Computed values

Tl2CdSnTe4 (space group I-42m, #121) (temperature: 300, doping: 20) was studied in r2SCAN's bands with HSE06's correction to the gap (with spin-orbit coupling), where its computed band gap (+) or band overlap (−) with spin–orbit coupling equals 0.69 eV. Cs2TlSbBr6 (space group Fm-3m, #225) (temperature: 300, doping: 18) was studied in r2SCAN's bands with HSE06's correction to the gap (with spin-orbit coupling), where its computed band gap (+) or band overlap (−) with spin–orbit coupling equals 1.12 eV. Na2AgBi (space group Cmcm) (temperature: 600, doping: 19) was studied in r2SCAN's bands with HSE06's correction to the gap (with spin-orbit coupling), where its computed band gap (+) or band overlap (−) with spin–orbit coupling equals 0.64 eV.